Calculated properties

Li4NpO5 (I4/m) was studied in r2SCAN, where its D_calc equals 5.86 g/cm³, its energy above the convex hull of competing phases equals -32 meV/atom and its cohesive energy (E_coh) equals 5.11 eV atom⁻¹.

AgBiTe2 (R-3m, #166) was studied in r2SCAN+rVV10, where its D_calc equals 8.18 g/cm³, its energy above the convex hull of competing phases equals 13 meV/atom, its cohesive energy (E_coh) equals 2.87 eV atom⁻¹ and its electronic DOS g(EF) equals 0.04 per eV per atom. In the lab, AgBiTe2 (phase not stated) shows a density of 8.14 g/cm³ (X-ray density).